DFT results

formula; symmetry; theory; remark; result
CaZrIr2Al; I-4m2; DFT (r2SCAN); -; "unit cell volume 202.1 Å³; number of formula units Z 2"
C6H15Cu6NS5; P-1; r²SCAN+rVV10; -; unit cell volume (66 atoms) 751.7 Å³
ScBiS; P4/nmm; LAK; -; unit cell volume (6 atoms) 148.4 Å³
PmScSiO5; P-1; DFT (r2SCAN); -; "unit cell volume 200.2 Å³; number of atoms in the cell 16; volume per atom 12.51 Å³"
Ni3Pa2O8; C2/m; r²SCAN+U; -; "unit cell volume 316.2 Å³; number of formula units Z 2"
Cu3Sn; P63/mmc; DFT-PBEsol; -; "unit cell volume 110.8 Å³; number of formula units Z 2"
Sc3RuCo2Ga3; P-62m; DFT (r2SCAN); doubtful; unit cell volume (9 atoms) 142.2 Å³
Cu6Al2B; Fm-3m; PET-MAD-S 1.6 (machine-learned potential); -; unit cell volume (36 atoms) 427.4 Å³
fluorite-type CoSi2; -; PET-OMat (a learned potential that was trained on PBE), at its own relaxed structure and not DFT's; -; "unit cell volume 153.7 Å³; number of atoms in the cell 12"
PbCd2Se2S; Cm; DFT (r2SCAN); -; unit cell volume (12 atoms) 368.4 Å³
Ba2SrTl3S3Cl3; Cm; r²SCAN+rVV10; -; "unit cell volume (Z = 2) 773.3 Å³; volume per atom 32.22 Å³"
Pu(TeO3)2; P21/c; DFT (r2SCAN); -; "unit cell volume 550.8 Å³; number of formula units Z 4; volume per atom 15.30 Å³"
CaZn(TeO3)2; C2/c; r²SCAN+rVV10; -; unit cell volume (40 atoms) 674.0 Å³
La2Mn3FeGe4; P-4m2; DFT (r2SCAN); -; "unit cell volume (Z = 1) 193.8 Å³; volume per atom 19.38 Å³"
K2AgBr5; I4mm; DFT (r2SCAN); -; unit cell volume (Z = 2) 532.3 Å³
Ga3PAs2; P3m1; DFT-PBEsol; -; unit cell volume (Z = 1) 130.6 Å³